DFT results

| crystal | symmetry | method | result |
|---|---|---|---|
| Ti4Mn6AlGe | R-3m, no. 166 | r2SCAN | volumetric mass density 5.93 g cm⁻³; cohesive energy E_c 4.04 eV atom⁻¹; D(E_F) 0.68 per eV per atom |
| PrGeBO5 | P31 | r2SCAN | minimum boron–oxygen bond distance d_min 1.45 Å; minimum germanium–oxygen bond distance d_min 1.72 Å; minimum praseodymium–oxygen bond distance d_min 2.40 Å |